Compound	Symmetry	Method	Result
Mg2Zn2TeSe3	Fmm2	PET-OMat-S (machine-learned potential)	cell volume V 859.2 Å³; number of formula units Z 4
L12 Au3Cu	-	CHGNet 0.3.0 (machine-learned potential)	volume of the unit cell 66.59 Å³; number of formula units Z 1
ZrNiCuAl	No. 216	DFT (LDA)	unit cell volume 221.4 Å³; number of atoms in the cell 16
KZnP	P63/mmc	DFT-r2SCAN	cell volume V (6 atoms) 145.2 Å³; volume per atom 24.20 Å³